Calculated properties

At the PBEsol+DMFT level, TaMoAsP (Imm2) shows an electronic heat capacity coefficient γ of 3.644 mJ/(mol K²).